Computed values

When N on S's site in AgIn5S8 (F-43m) (site 16e at 0.38 0.38 0.38, in the growth that favours it most) is calculated with r²SCAN with HSE06 band edges, the formation energy at the VBM for charge state +3 is 2.46 eV, the formation energy at the VBM for charge state +2 is 2.54 eV, the formation energy at the VBM for charge state 0 is 3.47 eV and the formation energy at the VBM for charge state -1 is 3.65 eV.

We ran r²SCAN+rVV10 with HSE06 band edges on the point defect Hᵢ in Ba₂TiS₄ (P2₁/m) (in the growth that favours it most) and found that its formation energy at the VBM for charge state +1 is -0.22 eV, its formation energy at the VBM for charge state 0 is 2.25 eV and its formation energy at the VBM for charge state -1 is 3.93 eV.

We ran r²SCAN with HSE06 band edges on the point defect Cr_Ga in La₃GaO₆ (Cmc2₁) (in the growth that favours it most) and found that its formation energy at the VBM for charge state -3 is 15.46 eV.

When interstitial H in 2H-MoSe2 (P63/mmc) (in the growth that favours it most) is calculated with r²SCAN+rVV10 with HSE06 band edges (remark: The perfect crystal gains by a distortion that a defect or a carrier set off in another calculation, so it is probably unstable at 0 K, and these numbers are for the undistorted form), the formation energy at the VBM for charge state +1 is 0.95 eV, the formation energy at the VBM for charge state 0 is 1.94 eV and the formation energy at the VBM for charge state -1 is 3.42 eV.

We ran r²SCAN with HSE06 band edges on the point defect N_O in zircon-type YAsO₄ (I4₁/amd) (in the growth that favours it most) and found that its formation energy at the VBM for charge state +1 is 2.03 eV, its formation energy at the VBM for charge state 0 is 3.47 eV and its formation energy at the VBM for charge state -1 is 6.44 eV.

When the point defect Ga_Si in MnAlSi (I4mm) (in the growth that favours it most) is calculated with r²SCAN with HSE06 band edges, the formation energy at the VBM for charge state 0 is 1.46 eV and the formation energy at the VBM for charge state -1 is 1.47 eV.

We ran r²SCAN with HSE06 band edges on the point defect Hᵢ in alpha-Li₂O (in the growth that favours it most) and found that its formation energy at the VBM for charge state +1 is -1.02 eV, its formation energy at the VBM for charge state 0 is 3.13 eV and its formation energy at the VBM for charge state -1 is 6.38 eV.

We ran r²SCAN with HSE06 band edges on the point defect Zrᵢ in Y₄Zr₃O₁₂ (P1̄) (in the growth that favours it most) and found that its formation energy at the VBM for charge state +4 is -12.21 eV, its formation energy at the VBM for charge state +3 is -8.60 eV, its formation energy at the VBM for charge state +2 is -4.89 eV, its formation energy at the VBM for charge state +1 is -0.51 eV, its formation energy at the VBM for charge state 0 is 4.42 eV and its formation energy at the VBM for charge state -1 is 9.61 eV.

We ran r²SCAN with HSE06 band edges on the point defect W_V in IrV₃O₉ (C2/c) (site 8f at 0.12 0.1 0.18, in the growth that favours it most) (remark: further charges may be stable) and found that its formation energy at the VBM for charge state 0 is 1.90 eV.

When the point defect V_La in La₃CuGeS₇ (P6₃) (in the growth that favours it most) is calculated with r²SCAN with HSE06 band edges (remark: further charges may be stable), the formation energy at the VBM for charge state +3 is 2.21 eV, the formation energy at the VBM for charge state +1 is 2.10 eV, the formation energy at the VBM for charge state -1 is 3.81 eV, the formation energy at the VBM for charge state -2 is 4.16 eV and the formation energy at the VBM for charge state -3 is 5.53 eV.

When the point defect V_Cu in BaCu₂SnS₄ (P3₁21) (in the growth that favours it most) is calculated with r²SCAN with HSE06 band edges, the formation energy at the VBM for charge state 0 is 0.99 eV and the formation energy at the VBM for charge state -1 is 1.06 eV.

When the point defect V_O in Sr(NO₃)₂ (Pa3̄) (in equilibrium with the phases into which the crystal would decompose) is calculated with r²SCAN with HSE06 band edges, the formation energy at the VBM for charge state +1 is -0.56 eV, the formation energy at the VBM for charge state 0 is 0.86 eV and the formation energy at the VBM for charge state -1 is 6.79 eV.

When the point defect V_O in cation-ordered rock-salt Li₃NbO₄ (site 24g at 0.12 0.12 0.64, in the growth that favours it most) is calculated with r²SCAN with HSE06 band edges (remark: further charges may be stable), the formation energy at the VBM for charge state +2 is -5.65 eV, the formation energy at the VBM for charge state +1 is -2.14 eV and the formation energy at the VBM for charge state 0 is 2.32 eV.

We ran r²SCAN with HSE06 band edges on the point defect La_Zn in ZrCuSiAs-type LaZnAsO (in the growth that favours it most) and found that its formation energy at the VBM for charge state +1 is 1.94 eV and its formation energy at the VBM for charge state 0 is 3.24 eV.

We ran r²SCAN+rVV10 with HSE06 band edges on the point defect Mg_Ga in InGaAlSb₃ (Imm2) (in the growth that favours it most) and found that its formation energy at the VBM for charge state 0 is 0.70 eV and its formation energy at the VBM for charge state -1 is 0.72 eV.

We ran r²SCAN with HSE06 band edges on interstitial H in Ga5P3Se3 (Pmm2) (in the growth that favours it most) and found that its formation energy at the VBM for charge state +1 is 0.34 eV and its formation energy at the VBM for charge state -1 is 2.85 eV.